First-principles data

| Formula | Space group | Method | ΔHf [eV/atom] |
|---|---|---|---|
| orthorhombic Hf2O6Ti | Pbcn, no. 60 | r2SCAN | -3.62 |